First-principles data

HSE06 hybrid DFT gives CsSrH2F [P4/mmm] a calculated smallest direct gap of 3.772 eV. r2SCAN meta-GGA predicts that Ni4RhPt5 [P4/mmm] has an absorption of a small sphere in water (400 to 700 nm) of 12 μm²/μm³ and an absorption of a small sphere in water (700 to 1350 nm) of 2.8 μm²/μm³. r2SCAN meta-GGA predicts that the (021) facet of LaBiO4 [C2/c] (terminated by half a plane of O, with O, half a plane of O and O beneath) has a surface energy of 0.72 J/m2. r2SCAN meta-GGA gives SrRh2(SeO3)4 [P2/m] (T/K = 300) a median free path (heat carriers) of 25 nm, a median speed (heat carriers) of 2.6 km/s and a median lifetime (heat carriers) of 9.3 ps. r2SCAN meta-GGA predicts that K3VO(CO3)(O2)2 [Cm] (T/K = 300) has a frequency below which heat is carried (50%) of 42 cm-1 and a frequency below which heat is carried (90%) of 92 cm-1. r2SCAN+D3 gives a-S0.84Si0.1Ge0.06 (remark: a learned potential made the glass) a formation energy of -0.201 eV/atom. r2SCAN+rVV10 gives Eu3PbN [Pm-3m] a permittivity at 633 nm (ε1) of 9.1 and a permittivity at 633 nm (ε2) of 13. SevenNet-l3i5 (machine-learned potential) gives MnPd2In [Fm-3m] ((001) plane strained biaxially by +3%, remaining dimensions unchanged) an energy relative to the unstrained cell of 20.57 meV/atom and a mean in-plane stress, positive in tension of 6.190 GPa. r2SCAN meta-GGA predicts that BaZnGe3 [I4mm] has a resistivity from phonons at 300 K (in the basal plane) of 13.87 μΩ cm, a resistivity from phonons at 300 K (along c) of 167.8 μΩ cm, an electron-phonon coupling constant λ of 0.588 and an electrons' mean free path at 300 K of 7.309 nm. r2SCAN+rVV10 with HSE06 band edges gives a selenium vacancy defect (v_Se) in BaAgScTe2Se [Cmcm] (at the chemical potential limit most favorable to the defect) (remark: further charges may be stable; By its imaginary polar vibration the perfect crystal would distort at 0 K, and these numbers are for the undistorted form) a formation energy with Fermi level at valence band top (charge +2) of 0.64 eV, a formation energy with Fermi level at valence band top (charge +1) of 0.88 eV and a formation energy with Fermi level at valence band top (charge 0) of 1.14 eV. r2SCAN meta-GGA predicts that Sc2Ni12As7 [P-6] has a resistivity times mean free path along worst axis of 57.7 ×10⁻¹⁶ Ω m². r2SCAN+U predicts that RbVOF3 [Pbam] has a largest spin moment within a sphere of 0.73 μB and a best other order less best altermagnet of -7.7 meV per magnetic atom. r2SCAN meta-GGA gives CoNi2Pt6 [Fmmm] a volume of 13.9 Å³/atom. r2SCAN+rVV10 predicts that PbZn3S4 [I-42m] has an energy of formation of -0.75 eV/atom. r2SCAN meta-GGA predicts that Zr3CuZn2 [P4/mmm] (remark: without LO-TO splitting) has a top optical phonon of 191 cm-1. HSE06 hybrid DFT predicts that aluminum incorporated on the germanium sublattice (Al_Ge) in Pb3GeO5 [P2_1] (remark: further charges may be stable) has a transition level above valence band (0/-1) of 0.40 eV and a transition level below conduction band (0/-1) of 2.90 eV.